Calculated properties

HSE06 run on CoBaO2 [I-42d] finished: calculated least direct gap = 3.70 eV, calculated band gap with spin-orbit coupling = 3.54 eV